Simulation summary

[DFT (r2SCAN)] SnCoY (C2/m): computed VBM–CBM gap = 0.0 eV
[r²SCAN with HSE06 band edges] sulvanite VCu3S4 (P-43m), native sulfur interstitial (S_{i}), defect formation energy minimized over growth conditions: defect formation energy E^f for a mid-gap Fermi level = 1.84 eV
[r²SCAN+rVV10] Au3CsS2 (P-3m1): Cs c-axis RMS displacement at 298 K = 0.184 Å, 298 K rms displacement ⟨u_⊥c²⟩^(1/2) of cesium atoms = 0.183 Å, Au c-axis RMS displacement at 298 K = 0.175 Å, 298 K rms displacement ⟨u_⊥c²⟩^(1/2) of gold atoms = 0.169 Å, S c-axis RMS displacement at 298 K = 0.172 Å, 298 K rms displacement ⟨u_⊥c²⟩^(1/2) of sulfur atoms = 0.180 Å
[vdW-DF] HgNa2GeS4 (I-42m): orientationally averaged effective hole mass (harmonic average) = 1.669 m_e
[DFT (r2SCAN)] HfSc5N6 (C2/m): reflectivity (450 nm) = 27 %, reflectivity (550 nm) = 17 %, reflectivity (633 nm) = 10 %, reflectivity (650 nm) = 8 %
[r²SCAN+rVV10] NiSb2(101)/YPo(100): ideal work of separation = 1.18 J m⁻², minimum atom–atom distance between film and substrate = 2.79 Å, V_CPD = 1.37 eV
[DFT (r2SCAN)] AlGaAu3Ba (Cmcm): ε′(633 nm) = -6.7, imaginary permittivity ε″ at 633 nm = 16
[r²SCAN+rVV10] SnCdTl2S4 (I-42m), at a temperature of 300 K: single-grain lattice thermal conductivity κ_l (a axis, 100 nm grain) = 0.33 W/m·K, intragranular κ_lat along the b axis (grain size 100 nm) = 0.33 W/m·K, lattice thermal conductivity along the c axis within a single 100 nm grain = 1.4 W/m·K
[DFT (r2SCAN)] Gd2Mo3O12 (P-421m): compression modulus = 62 GPa
[DFT (r2SCAN)] Cu3BaAs2 (C2/m): avg. Bader charge (Ba) = 1.30 e, avg. Bader charge (Cu) = 0.14 e, avg. Bader charge (As) = -0.87 e
[DFT (r2SCAN)] IrCuZn (C2/m): lightness (L*) = 80, CIE a* = 0.00, b* value = 0.00, C* (CIELAB color) = 1
[DFT (r2SCAN)] Cs3BaMg2H9 (P-3m1): electron effective mass = 0.54 m_e
[DFT (PBEsol)] SnIr2 (Pnma): heat of formation = 0.0 eV atom⁻¹
[r²SCAN+rVV10] K4Na3AgCl8 (R-3m): convex hull distance ΔE_hull = 23 meV per atom, cohesive energy = 3.31 eV atom⁻¹, density = 2.52 g/cm3
[HSE12s] Si2GeC (P-4m2): mean atomic volume = 15 Å^3/atom
[DFT (r2SCAN)] OsNb2 (P-3m1): mean atomic volume = 16 Å^3/atom
[r²SCAN+U] RhMnCuO6 (C2/c): computed minimum direct energy gap = 0.27 eV
[DFT (r2SCAN)] AgLaSe2 (Pm): E_g (r2SCAN, no SOC) = 0.33 eV
[DFT (r2SCAN)] PuCeO5 (C2/c): VB effective density of states at 300 K = 9.1e+19 per cm³, ΔE to next VB (same spin) = 0.17 eV, absolute VBM↑–VBM↓ separation = 0.99 eV
[r²SCAN + spin-orbit coupling] Ag2SrGeS4 (I222), negative charge carriers (e⁻) (remark: The undoped crystal's own electrons and holes change the coefficient by 10 μV/K or more up to 10¹⁸ per cm³ at 900 K, and the second set's often at heavier doping and lower temperature too. Those values hang on the gap, and on giving electrons and holes the same relaxation time. r2SCAN usually makes a gap too narrow. HSE06 gives these bands a gap of 1.41 eV): maximum power factor divided by relaxation time at 300 K with a Seebeck coefficient magnitude of at least 100 μV/K = 2.4 ×10¹⁰ W/(m K² s), maximum power factor divided by relaxation time at 600 K with a Seebeck coefficient magnitude of at least 100 μV/K = 12 ×10¹⁰ W/(m K² s), maximum power factor divided by relaxation time at 900 K with a Seebeck coefficient magnitude of at least 100 μV/K = 28 ×10¹⁰ W/(m K² s)
[hybrid DFT (HSE06)] Ti3HfO8 (P-1), Hf 4f7/2 core level: core-electron binding energy (CEBE) measured from the VB top = 13.26 eV
[hybrid DFT (HSE06)] Zr2Al2O7 glass, phosphorus substitutional on oxygen (P_{O}) (remark: this method missed its lab check; a learned potential made the glass): standard deviation of the site distribution of vertical levels for the 0 to +1 transition, referenced to the valence band top = 0.77 eV, standard deviation of the site distribution of vertical levels for the 0 to -1 transition, referenced to the valence band top = 0.52 eV, standard deviation of the site distribution of vertical levels for the -1 to 0 transition, referenced to the valence band top = 0.28 eV
[r²SCAN + spin-orbit coupling] GaSbS3 (Pnma): intrinsic Seebeck coefficient along the a axis at 900 K = -662 uV/K, thermopower S (undoped, b direction, 900 K) = -73 uV/K, undoped c-axis Seebeck coefficient at 900 K = -750 uV/K
[optB86b-vdW] ZrSe3 (P21/m), uniaxial [010] strain of +2%: computed smallest valence-to-conduction band gap at the same k-point = 0.805 eV
[r²SCAN+rVV10] C13H10AgF3N4O3S (P-1): convex hull distance ΔE_hull = 340 meV per atom, cohesive energy = 4.88 eV atom⁻¹, density = 2.07 g/cm3
[r²SCAN + spin-orbit coupling] Cd2HgMgSe4 (I-42m) (remark: The undoped crystal's own electrons and holes change the coefficient by 10 μV/K or more up to 10¹⁸ per cm³ at 900 K, and the second set's often at heavier doping and lower temperature too. Those values hang on the gap, and on giving electrons and holes the same relaxation time. r2SCAN usually makes a gap too narrow. HSE06 gives these bands a gap of 1.50 eV): ratio of a-axis electrical conductivity to relaxation time at 600 K without doping = 0.00015 ×10¹⁸ per Ω m s, ratio of a-axis electrical conductivity to relaxation time at 900 K without doping = 0.0088 ×10¹⁸ per Ω m s, conductivity-to-relaxation-time ratio (undoped, c direction, 600 K) = 0.00015 ×10¹⁸ per Ω m s, conductivity-to-relaxation-time ratio (undoped, c direction, 900 K) = 0.0086 ×10¹⁸ per Ω m s
[hybrid DFT (HSE06)] RhYMg (Pnma): DOS near E_F (about ±0.4 eV) = 0.434 states/eV per atom
[DFT (r2SCAN)] Ca2ScMgO (P4/mmm): ratio of absorption cross-section to particle volume for a small sphere suspended in water at wavelengths of 400 to 700 nm = 25 μm²/μm³, ratio of absorption cross-section to particle volume for a small sphere suspended in water at wavelengths of 700 to 1350 nm = 11 μm²/μm³
[DFT (r2SCAN)] Ir2RhCo2Ca2B4 (Fmmm): lightness (L*) = 72, CIE a* = -1, b* value = 5, C* (CIELAB color) = 5
[DFT (r2SCAN)] Ca2Zn3Al5 (Ibam): compression modulus = 66 GPa
[HSE06 + spin-orbit coupling] Ba3P4 (Fdd2), holes: Seebeck coefficient α for a doping density of 1e+18/cm³ at 600 K = 632 uV/K, Seebeck coefficient α for a doping density of 1e+19/cm³ at 600 K = 436 uV/K, Seebeck coefficient α for a doping density of 1e+20/cm³ at 600 K = 255 uV/K, Seebeck coefficient α for a doping density of 1e+21/cm³ at 600 K = 122 uV/K
[r²SCAN+U] Mn3Fe2W(PO4)6 (P1): 45 component of the elastic stiffness tensor in Voigt notation = -5.4 GPa, 46 component of the elastic stiffness tensor in Voigt notation = 4.9 GPa, 56 component of the elastic stiffness tensor in Voigt notation = -0.8 GPa